{"formula": "Ni3Se4O15", "sg": "C2/m", "xc": "r²SCAN+U+rVV10", "total magnetic moment per formula unit [μB]": 0.00}
{"formula": "W4TbC4", "sg": "I4/m", "xc": "DFT (r2SCAN)", "remark": "4f moments left out", "net magnetic moment [μB/formula unit]": 0.00}
{"formula": "TiCoS2", "sg": "P-31m", "xc": "hybrid DFT (HSE06)", "remark": "another spin order may be lower", "magnetic moment [μB per formula unit]": 3.00}
{"formula": "K3NpO4(OH)2·2H2O", "sg": "P21/c", "xc": "DFT (r2SCAN)", "magnetic moment [μB per formula unit]": 0.00}
{"formula": "PbCuCoCr", "sg": "F-43m", "xc": "DFT (PBE)", "remark": "doubtful; another spin order may be lower", "total spin moment [μB per formula unit]": 2.83}
{"formula": "Li4RbF5", "sg": "Cmcm", "xc": "r²SCAN0", "total magnetic moment [μB/formula unit]": 0.00}
{"formula": "Sc3NaS4", "sg": "R-3m", "xc": "DFT (r2SCAN)", "magnetic moment per formula unit [μB]": 0.00}
{"formula": "AlZn", "sg": "R-3m", "xc": "DFT (r2SCAN)", "net moment per formula unit [μB]": 0.00}
{"formula": "Al3MgCu12S16", "sg": "I-43m", "xc": "DFT (r2SCAN)", "total magnetic moment [μB per formula unit]": 0.00}
{"formula": "Lu2IrPd", "sg": "Pmc21", "xc": "DFT (r2SCAN)", "net moment [μB/formula unit]": 0.00}
{"formula": "RbHgScTe3", "sg": "Cmcm", "xc": "DFT (r2SCAN)", "total magnetic moment per formula unit [μB]": 0.00}
{"formula": "PrLu8Y7O32", "sg": "Cm", "xc": "DFT (r2SCAN)", "remark": "4f moments left out", "magnetic moment [μB/formula unit]": 0.00}